Calculated properties

Within DFT-r2SCAN, Bi2LuO4I (P4/mmm) is found to have a net magnetic moment μ of 0.00 μ_B/atom. Within DFT-r2SCAN, Mn4PbBi3 (P63/mmc) is found to have a net magnetic moment μ of 1.90 μ_B/atom. Within r²SCAN+U, GaCrV2O6 (R3) is found to have a net magnetic moment μ of 0.10 μ_B/atom. Fe4TiCaP4 (Amm2) was studied in r²SCAN+rVV10, where its net magnetic moment μ equals 0.06 μ_B/atom. HfMgGe2Te6 (R3) was studied in r²SCAN+rVV10, where its net magnetic moment μ equals 0.00 μ_B/atom. Within DFT-PBE, sodium yttrium bromide (P-31m) is found to have a net magnetic moment μ of 0.00 μ_B/atom. SrBiO2Br (I4mm) was studied in r²SCAN+rVV10, where its net magnetic moment μ equals 0.00 μ_B/atom. PtPdP4 (P21/c) was studied in r²SCAN+rVV10, where its net magnetic moment μ equals 0.00 μ_B/atom. Cr3Ni2Si (I41/a) was studied in r²SCAN+rVV10, where its net magnetic moment μ equals 0.00 μ_B/atom. CdBaCs2Sb2 (Pmc21) was studied in r²SCAN+rVV10, where its net magnetic moment μ equals 0.00 μ_B/atom. Within DFT-PBE, rhodium monoarsenide (P213) is found to have a net magnetic moment μ of 0.00 μ_B/atom. Within r²SCAN+rVV10, BaBiTeS2 (C2) is found to have a net magnetic moment μ of 0.00 μ_B/atom. Within DFT-r2SCAN, Co8S9Cl60 (C2) is found to have a net magnetic moment μ of 0.00 μ_B/atom. Within DFT-PBE, CrMnNaCl6 (P-31c) is found to have a net magnetic moment μ of 0.89 μ_B/atom. NaPOS2 (P21) was studied in r²SCAN+rVV10, where its net magnetic moment μ equals 0.00 μ_B/atom. K2Li5Sb2 (P-3m1) was studied in DFT-PBEsol, where its net magnetic moment μ equals 0.00 μ_B/atom.